| Formula | Space group | System | lab value | Theory | Remark | Result |
|---|---|---|---|---|---|---|
| CsKAg2O4 | C2 | (001) biaxial strain, ε = -1% | - | HSE06+BSE | - | binding energy of the lowest direct exciton 2.063 eV; energy of the lowest bright exciton 2.304 eV |
| SrAl2O4 | P21 | - | - | r²SCAN, harmonic | - | lowest optical phonon at Γ (negative if imaginary) by r2SCAN 71 cm⁻¹; highest phonon at Γ without the LO shift by r2SCAN 898 cm⁻¹; lowest phonon among the waves that double the cell (negative if imaginary) by r2SCAN 54 cm⁻¹; most imaginary phonon (negative, or 0 if there is none) by r2SCAN 0 cm⁻¹; top of the phonon spectrum by r2SCAN 938 cm⁻¹; mean phonon frequency by r2SCAN 427 cm⁻¹ |
| Fr2KLaI6 | Fm-3m | - | - | r²SCAN+D3(BJ) | - | mean electronic relative permittivity 3.090; long-wavelength refractive index (mean over directions) 1.758; birefringence (extraordinary less ordinary index) 0.000 |
| Pd2Tl3 | P-3m1 | -2.4% biaxial strain in the (10-10) plane | - | PET-OMat-S (machine-learned potential) | - | energy relative to the unstrained cell 6.225 meV/atom; mean in-plane stress, positive in tension -1.862 GPa |
| BaCa2Si3O9 | P-1 | - | - | DFT (r2SCAN) | - | hole mass (at 38° from a) 1.4 m_e |
| NaEuTlSn | F-43m | - | - | hybrid DFT (HSE06) | - | theoretical band gap 0.05 eV |
| CuZn(110) deposited on β-YF3-type YF3(001) | - | - | - | r²SCAN+rVV10 | this method failed a lab check: a work of adhesion's change between two substrates | work of separation 0.52 J/m²; work of adhesion (at most twice the metal's surface energy) 0.52 J/m²; contact angle 133 degrees |
| Mg2TeSe | P3m1 | Se vacancy | - | r²SCAN+rVV10 with HSE06 band edges | - | transition level above valence band (+2/0) 1.39 eV; transition level below conduction band (+2/0) 1.27 eV |
| MnPt8 | I4/mmm | (301)-oriented surface, terminated by MnPt8 over MnPt8 | - | DFT (r2SCAN) | - | tensile surface stress averaged over directions 4.2 N/m |
| Na3Mn4Te6 | C2/m | - | - | r²SCAN+rVV10 | - | log moment slope with log volume 0.12; hydrostatic bulk modulus 21.5 GPa |
| CsEuInTe3 | Cmcm | - | - | hybrid DFT (HSE06) | - | theoretical least direct gap 0.93 eV |
| Tl2CdGeSe4 | I-42m | - | - | r²SCAN+rVV10 | - | electron density of states mass 0.55 m_e; effective density of conduction states at 300 K 1e+19 per cm³; distance to the next conduction band 0.86 eV; hole mass 0.58 m_e; hole density of states mass 0.80 m_e; effective density of valence states at 300 K 1.8e+19 per cm³ |
| IrSe2 | Pnma | - | optical gap = 1.0 eV (300 K, direct, approximate) | hybrid DFT (HSE06) | - | theoretical band gap 0.68 eV |
| HgZn5Se6 | P3m1 | - | - | DFT (r2SCAN) | - | hole mass (harmonic mean over directions) 0.349 m_e |
| HfZrS2Te2 | Cm | +2% equibiaxial strain in (100), other strain components zero | - | HSE06+D3(BJ) | - | theoretical band gap 0.39 eV |
| Ba2HI2F | P-4m2 | - | - | r²SCAN+rVV10 | without LO-TO splitting | highest zone-center phonon 788 cm⁻¹ |
| K8PbTe6 | I-42m | - | - | r²SCAN+rVV10 | - | theoretical band gap with spin-orbit coupling 0.00 eV |
| P-3m1 SnS2(0001) on P42/ncm AuI(001) | - | - | - | r²SCAN+rVV10 | - | work of separation 0.214 J/m²; shortest distance across 3.69 Å; interface dipole 0.281 eV |
| Al2GaN2As | P3m1 | - | - | hybrid DFT (HSE06) | without LO-TO splitting | highest zone-center phonon 666 cm⁻¹ |
| KScNpCl6 | C2/c | - | - | r²SCAN+U | - | nearest neighbours (Sc–Cl) 2.56 Å; nearest neighbours (Np–Cl) 2.75 Å; nearest neighbours (K–Cl) 3.12 Å |
| Mg2SnCdSe4 | C2/m | (010) biaxial strain, ε = +0.75% | - | PET-MAD-S 1.6 (machine-learned potential) | - | volume 23.1 Å³ per atom |
| LaNbO | Pmmn | - | - | DFT (r2SCAN) | - | density 7.81 g/cm³; energy above competing phases 90 meV/atom; cohesive energy 6.36 eV/atom; states at Fermi level 0.70 per eV per atom |
| CoPd5Si2 | Pmn21 | - | - | DFT (r2SCAN) | - | shear modulus 45 GPa; Young's modulus 124 GPa |
| Ni7SnP2 | I4/mmm | - | - | DFT (r2SCAN) | - | absorption of a small sphere in water (400 to 700 nm) 21 μm²/μm³; absorption of a small sphere in water (700 to 1350 nm) 5.2 μm²/μm³ |
| BaMg3Cu | Pm-3m | - | - | DFT (r2SCAN) | - | log moment slope with log volume 0.38; hydrostatic bulk modulus 32.8 GPa |
| Sc6RhBi2 | P-62m | - | - | DFT (r2SCAN) | - | field gradient Vzz (Rh) 10.1 ×10²¹ V/m²; field gradient's asymmetry (Rh) 0.00; field gradient Vzz (Bi) -1.63 ×10²¹ V/m²; field gradient's asymmetry (Bi) 0.00; quadrupole coupling size (Bi) 16.6 MHz; highest NQR line (Bi) 2.77 MHz |
| Ba6Co25S27 | P-1 | - | - | r²SCAN shifted to the HSE06 gap | - | theoretical onset above band gap 0.05 eV; onset of direct absorption at 10 per μm 1.25 eV; direct absorption at 589 nm 41 per μm; efficiency of an ideal solar cell 0.5 μm thick by direct absorption 29.6 % |
| TiNb2O7 | Cm | (110)-oriented surface | - | DFT (r2SCAN) | - | surface energy 0.87 J/m² |
| Ca2AgPtIn4 | Amm2 | - | - | optB88-vdW | doubtful: it includes the strain energy of another functional's geometry | formation energy -0.52 eV per atom |
| Ce2CoGa9Ge2 | P4/nmm | - | - | DFT (r2SCAN) | - | plasma frequency 2.43 eV; rms Fermi velocity 2.81 ×10⁵ m/s; resistivity times mean free path 26.2 ×10⁻¹⁶ Ω m²; lowest plasma frequency 1.35 eV; highest plasma frequency 2.81 eV; resistivity times mean free path along best axis 20.0 ×10⁻¹⁶ Ω m² |
| Ca2YAgTe4 | P2/m | - | - | r²SCAN+rVV10 | - | elastic constant (C11) 82.1 GPa; elastic constant (C12) 28.0 GPa; elastic constant (C13) 36.0 GPa; elastic constant (C22) 83.7 GPa; elastic constant (C23) 33.7 GPa; elastic constant (C33) 72.4 GPa |
| Ba2AgSi | - | (11-20)-oriented film, ≈9-Å-thick layer with the outermost Ag substituted by Cu, indices in the ordered crystal's lattice basis | - | HSE03 | - | magnetic moment 0.00 μB per atom |